DFT results

Zn2PtY2 (#12); r2SCAN; ΔH_f: -0.74 eV atom⁻¹
IrSc2 (#140); r2SCAN; ΔH_f: -0.83 eV atom⁻¹